Simulation summary

crystal & symmetry & case & functional & result \\
\hline
AgNi$_2$VS$_4$ & P$\bar{4}$2m & under biaxial strain of +2% in the (001) plane & WC & spin polarisation of the electronic states near the Fermi level -49.79 %; highest spin moment of any atom 0.533 μB \\
Fe3IrN & Pm-3m & - & PBEsol & spin polarisation of the electronic states near the Fermi level -10.74 %; largest normal-mode wavenumber at the simulation cell's Brillouin-zone center 641.8 1/cm; highest spin moment of any atom 2.059 μB \\